1. LaTi1.5Cr0.5Al20 (Fd-3m), random solid solution: r²SCAN mean magnitude of ms(Cr) inside atomic spheres 1.46 μ_B
2. Ti0.25Cr0.75N (Fm-3m), random solid solution: r²SCAN mean magnitude of ms(Cr) inside atomic spheres 2.31 μ_B, mean magnitude of ms(Ti) inside atomic spheres 0.23 μ_B